DFT results

Crystal, Symmetry, Functional, Result
Ca2Pt4InGe3, P-4m2, r²SCAN, interband contribution to ε2 at 3 eV 5.9; interband contribution to ε2 at 5 eV 6.5
Li3MgHg2, P-3m1, r²SCAN, interband contribution to ε2 at 3 eV 4.2; interband contribution to ε2 at 5 eV 4.0
Mg7Ni2Cu2, C2/m, r²SCAN, interband contribution to ε2 at 0.5 eV 116; interband contribution to ε2 at 0.75 eV 47; interband contribution to ε2 at 1 eV 34; interband contribution to ε2 at 1.25 eV 31; interband contribution to ε2 at 1.5 eV 28; interband contribution to ε2 at 2 eV 21
NiCuZn, C2/c, r²SCAN, interband contribution to ε2 at 0.5 eV 39; interband contribution to ε2 at 0.75 eV 23; interband contribution to ε2 at 1 eV 26; interband contribution to ε2 at 1.25 eV 24; interband contribution to ε2 at 1.5 eV 20; interband contribution to ε2 at 2 eV 16